Simulation summary

Calculations on MnCr4Nb5 (space group P4/mmm) with r2SCAN meta-GGA yield a Mn-site V_zz of -1.40 ×10²¹ V/m², a quadrupole asymmetry parameter for manganese of 0.00, a size of the Mn NMR quadrupolar coupling C_Q of 11.2 MHz and a maximum manganese nuclear quadrupole resonance (NQR) frequency of 3.36 MHz.
Calculations on BiCeOSe2 (space group P4/nmm) with r2SCAN meta-GGA yield a Bi-site V_zz of -13.9 ×10²¹ V/m², a quadrupole asymmetry parameter for bismuth of 0.20, a size of the Bi NMR quadrupolar coupling C_Q of 142 MHz, a maximum bismuth nuclear quadrupole resonance (NQR) frequency of 23.6 MHz, an O-site V_zz of -0.14 ×10²¹ V/m² and a quadrupole asymmetry parameter for oxygen of 0.97.
With r2SCAN+U, we obtain for MoGaMgO4 (space group Imma) a Mg-site V_zz of 0.91 ×10²¹ V/m², a quadrupole asymmetry parameter for magnesium of 0.21, a size of the Mg NMR quadrupolar coupling C_Q of 4.40 MHz, a maximum magnesium nuclear quadrupole resonance (NQR) frequency of 1.31 MHz, a Ga-site V_zz of 2.01 ×10²¹ V/m² and a quadrupole asymmetry parameter for gallium of 0.06.
Calculations on URbO3I (space group P2_1/m) with r2SCAN+rVV10 yield a Rb-site V_zz of 4.10 ×10²¹ V/m², a quadrupole asymmetry parameter for rubidium of 0.01, a size of the Rb NMR quadrupolar coupling C_Q of 13.2 MHz, a maximum rubidium nuclear quadrupole resonance (NQR) frequency of 6.61 MHz, a U-site V_zz of 59.0 ×10²¹ V/m² and a quadrupole asymmetry parameter for uranium of 0.77.
Calculations on KSc(SeO3)2 (space group Pnma) with r2SCAN meta-GGA yield a K-site V_zz of 1.85 ×10²¹ V/m², a quadrupole asymmetry parameter for potassium of 0.05, a size of the K NMR quadrupolar coupling C_Q of 2.70 MHz, a maximum potassium nuclear quadrupole resonance (NQR) frequency of 1.35 MHz, a Sc-site V_zz of 0.77 ×10²¹ V/m² and a quadrupole asymmetry parameter for scandium of 0.80.
With r2SCAN+rVV10, we obtain for CaSrNa2Cl6 (space group R3) a Sr-site V_zz of 1.52 ×10²¹ V/m², a quadrupole asymmetry parameter for strontium of 0.00, a size of the Sr NMR quadrupolar coupling C_Q of 11.2 MHz, a maximum strontium nuclear quadrupole resonance (NQR) frequency of 1.87 MHz, a Ca-site V_zz of 0.29 ×10²¹ V/m² and a quadrupole asymmetry parameter for calcium of 0.00.
With r2SCAN+rVV10, we obtain for La2Si2I (space group Imma) an I-site V_zz of -18.5 ×10²¹ V/m², a quadrupole asymmetry parameter for iodine of 0.24, a size of the I NMR quadrupolar coupling C_Q of 308 MHz and a maximum iodine nuclear quadrupole resonance (NQR) frequency of 91.5 MHz.
With r2SCAN meta-GGA, we obtain for Rh2ScGe (space group P4/mmm) a Sc-site V_zz of -1.25 ×10²¹ V/m², a quadrupole asymmetry parameter for scandium of 0.00, a size of the Sc NMR quadrupolar coupling C_Q of 6.63 MHz, a maximum scandium nuclear quadrupole resonance (NQR) frequency of 1.42 MHz, a Rh-site V_zz of -2.96 ×10²¹ V/m² and a quadrupole asymmetry parameter for rhodium of 0.53.